Simulation summary

FePt4Ni4 (I4/mmm) by BLYP -> net magnetic moment 6.69 μB/formula unit
Y5Sb3 (P63/mcm) by r2SCAN (remark: the magnetic order is undecided) -> total magnetic moment 1.26 μB/formula unit
Ca2TiSnSi2O10 (P-1) by HSE06 -> total moment μ_tot 0.00 μB per formula unit
Ni2Cu3 (Immm) by HSE06 (remark: another spin order may be lower) -> total spin moment per formula unit 1.70 μB
manganese thiophosphate (C2/m) by PBEsol (remark: in its own antiferromagnetic order) -> magnetic moment 0.00 μB/formula unit
distrontium diborate (P-1) by r2SCAN -> total moment μ_tot 0.00 μB per formula unit
Tl4PuCl7 (C2/m) by r2SCAN+rVV10 -> total magnetic moment 0.00 μB/formula unit
LiClF2 (C2/m) by r2SCAN+rVV10 -> magnetic moment per formula unit 0.00 μB
VCo3Al2 (P4/mmm) by PBEsol (remark: other calculations of this phase find no net moment) -> magnetic moment 2.13 μB/formula unit
manganese monoantimonide (P63/mmc) by r2SCAN -> magnetic moment 3.34 μB/formula unit
Sr2BiRuO6 (C2/m) by r2SCAN -> magnetic moment 0.00 μB per formula unit
Fe2PtCo3Ir2 (Pmmm) by LDA (remark: another spin order may be lower) -> total magnetic moment per formula unit 7.25 μB
In3AlF6 (Immm) by r2SCAN -> magnetic moment 0.00 μB/formula unit
YGe3N3 (C2) by r2SCAN -> magnetic moment 0.00 μB/formula unit
Ge3Si (I-42d) by HSE06 -> total magnetic moment per formula unit 0.00 μB
NiPd (R-3m) by PBE -> total magnetic moment 1.06 μB per formula unit